Calculated properties

the (1 0 0) monoclinic Ta<sub>6</sub>Ru<sub>6</sub>AsTe<sub>23</sub> surface [#8] was studied in RPBE, where its E<sub>ads</sub> of CO (RPBE) equals 0.21 eV.